First-principles data

* orthorhombic BiSbSe₃ (No. 62): r2SCAN+rVV10 theoretical minimum vertical gap between the valence and conduction bands 1.15 eV, theoretical energy gap including spin-orbit interaction 0.78 eV